Computed values

Task: estimate the HSE06 result for UAsTe [P4/nmm] (remark: doubtful: it includes the strain energy of another functional's geometry).
Answer: formation energy per atom -1.16 eV atom⁻¹